Simulation summary

| compound | symmetry | method | remark | result |
|---|---|---|---|---|
| Ni2PtFe2Mn | P2/m | PBEsol | - | unit-cell volume 71.54 Å³; number of formula units Z 1 |
| RhHfY | Pnma | r2SCAN | - | conventional cell volume 264.6 Å³; number of formula units Z 4 |
| RuTi3 | Fm-3m | AM05 | - | conventional cell volume (Z = 4) 239.2 Å³ |
| Ti2YLaO6 | P4/mmm | SevenNet-0 (machine-learned potential) | - | volume of the unit cell (10 atoms) 120.8 Å³ |
| ZnCdMgO3 | P3m1 | CHGNet 0.3.0 (machine-learned potential) | - | volume of the unit cell 66.70 Å³; number of atoms in the cell 6 |
| Ga2AuPd | P4/mmm | SevenNet-l3i5 (machine-learned potential) | doubtful: it relaxed to a cell whose proportions differ from the given one's by over 8% | conventional cell volume (Z = 1) 65.70 Å³ |
| PdSi3P2 | P1 | BEEF-vdW | - | unit cell volume (Z = 2) 210.9 Å³ |
| K2As | P4_2/mnm | HSE06 | - | unit cell volume 455.0 Å³; number of formula units Z 4 |
| alpha-HgS | - | LDA | - | cell volume V 130.9 Å³; number of formula units Z 3; volume per atom 21.82 Å³ |
| ZnAu2AgCa2 | Ibam | r2SCAN | - | unit cell volume (Z = 4) 534.5 Å³ |
| Al2NiCoO6 | R3 | PET-OMat-S (machine-learned potential) | - | cell volume V (hexagonal axes) 271.7 Å³; number of atoms in the cell 30; volume per atom 9.058 Å³ |
| Na2CuMnF8 | C2/m | r2SCAN+U | - | unit cell volume (Z = 2) 303.6 Å³ |
| RuZnSn | Fdd2 | r2SCAN | - | cell volume V (24 atoms) 382.6 Å³ |
| RuRh3Al4 | P4/mmm | HSE06 | - | unit cell volume (Z = 1) 104.6 Å³ |
| ordered HgSe0.75Te0.25 | R-3m | HISS | - | unit-cell volume (hexagonal axes, 24 atoms) 584.0 Å³ |
| CrZr2Si2 | C2/m | r2SCAN | - | cell volume (Z = 4) 341.2 Å³ |
| Tl3MnFeTe4 | P1 | r2SCAN | - | unit cell volume 314.5 Å³; number of atoms in the cell 9 |
| SnPbSe2 | P4/nmm | PET-MAD-S 1.6 (machine-learned potential) | - | unit cell volume 230.4 Å³; number of formula units Z 2; volume per atom 28.81 Å³ |
| Al2SiO5 | Cmcm | r2SCAN | - | volume of the conventional unit cell (Z = 4) 294.4 Å³ |
| HgMg4O5 | R-3m | MACE-MPA-0 (machine-learned potential) | - | volume of the unit cell (hexagonal axes) 318.9 Å³; number of formula units Z 3; volume per atom 10.63 Å³ |
| MoScMgO4 | Imma | r2SCAN+D3(BJ) | - | cell volume V (Z = 4) 315.5 Å³ |
| RuO2 | P4_2/mnm | r2SCAN | - | unit cell volume (Z = 2) 62.35 Å³; volume per atom 10.39 Å³ |
| CsBH4 | F-43m | LDA | - | unit cell volume (24 atoms) 355.2 Å³ |
| AlCoNi | F-43m | PBE | - | conventional cell volume 165.6 Å³; number of atoms in the cell 12; volume per atom 13.80 Å³ |
| GaAuAgMgCa | C222_1 | PET-OMAD-S (machine-learned potential) | - | cell volume V (20 atoms) 418.0 Å³; volume per atom 20.90 Å³ |
| ZnCaSrP2 | Cmc2_1 | PET-OMat-S+D3(BJ) (machine-learned potential) | - | cell volume 450.1 Å³; number of atoms in the cell 20; volume per atom 22.51 Å³ |
| Hf3NaN4 | R-3m | r2SCAN | - | unit cell volume (hexagonal axes) 295.7 Å³; number of atoms in the cell 24 |
| Mg2Ge2NSb3 | C2 | HSE06 | - | conventional cell volume (Z = 2) 392.3 Å³ |
| bcc Li | - | PBEsol | - | cell volume (2 atoms) 40.85 Å³; volume per atom 20.42 Å³ |
| SnCs2ClI5 | I4mm | PW91 | - | conventional cell volume (18 atoms) 771.0 Å³ |
| RbI3 | C2/m | rev-vdW-DF2 | - | conventional cell volume 729.3 Å³; number of formula units Z 4 |
| GaSb-I | - | PBEsol | - | unit cell volume (8 atoms) 228.4 Å³ |